compound	space group	method	remark	result	observed
FeAl2SnO6	P1	r²SCAN+U	-	elastic constant (C11) 394 GPa; elastic constant (C12) 168 GPa; elastic constant (C13) 110 GPa; elastic constant (C22) 378 GPa; elastic constant (C23) 101 GPa; elastic constant (C33) 313 GPa	-
Ca4IrPd	C2/c	r2SCAN meta-GGA	elastically unstable	elastic constant (C44) 14.7 GPa; elastic constant (C55) 16.0 GPa; elastic constant (C66) -0.1 GPa; elastic constant (C15) 4.8 GPa; elastic constant (C25) 0.2 GPa; elastic constant (C35) 0.3 GPa	-
pyrite-type PtSb2	Pa-3	r2SCAN meta-GGA	-	elastic constant (C11) 245 GPa; elastic constant (C12) 53.8 GPa; elastic constant (C44) 57.7 GPa	C11 = 260 GPa (pyrite, single crystal, 298 K, ultrasonic pulse-echo), C12 = 68 GPa (pyrite, single crystal, 298 K, ultrasonic pulse-echo), C44 = 59 GPa (pyrite, single crystal, 298 K, ultrasonic pulse-echo)
La2MgZnSe5	Cmc2_1	r2SCAN meta-GGA	-	elastic constant (C11) 128 GPa; elastic constant (C12) 41.2 GPa; elastic constant (C13) 43.2 GPa; elastic constant (C22) 103 GPa; elastic constant (C23) 43.9 GPa; elastic constant (C33) 101 GPa	-
La8NiAg2	C2/m	r2SCAN meta-GGA	-	elastic constant (C46) 2.7 GPa	-
Ti4NbB6	Cmmm	r2SCAN meta-GGA	-	elastic constant (C44) 213 GPa; elastic constant (C55) 257 GPa; elastic constant (C66) 216 GPa	-
La2ScAl	P2_1/m	r2SCAN meta-GGA	-	elastic constant (C46) -3.3 GPa	-
ZrTiPd2Cu2Al2	P-4m2	r2SCAN meta-GGA	-	elastic constant (C11) 236 GPa; elastic constant (C12) 89.0 GPa; elastic constant (C13) 141 GPa; elastic constant (C33) 184 GPa; elastic constant (C44) 70.5 GPa; elastic constant (C66) 24.2 GPa	-
BiZnFeO5	P21/c	r²SCAN+U	-	elastic constant (C46) 0.5 GPa	-
Er(OH)2Cl	P2_1/m	r²SCAN+rVV10	-	elastic constant (C44) 34.6 GPa; elastic constant (C55) 18.7 GPa; elastic constant (C66) 59.7 GPa; elastic constant (C15) -17.6 GPa; elastic constant (C25) 9.8 GPa; elastic constant (C35) -6.6 GPa	-
Ho(CH3ON)2(HCO2)3	C2	r2SCAN meta-GGA	-	elastic constant (C44) 13.5 GPa; elastic constant (C55) 11.8 GPa; elastic constant (C66) 24.2 GPa; elastic constant (C15) 1.0 GPa; elastic constant (C25) -0.8 GPa; elastic constant (C35) -2.2 GPa	-
Ta3Ru2	P4/mmm	r2SCAN meta-GGA	-	elastic constant (C11) 293 GPa; elastic constant (C12) 270 GPa; elastic constant (C13) 195 GPa; elastic constant (C33) 356 GPa; elastic constant (C44) 89.9 GPa; elastic constant (C66) 86.0 GPa	-